Calculated properties

Q: What does DFT-LDA give for B4 ZnO?
A: The cell volume (4 atoms) is 45.75 Å³.

Task: estimate the r²SCAN result for ErNi6Si4 [P-6m2].
Answer: unit cell volume (Z = 1) 135.6 Å³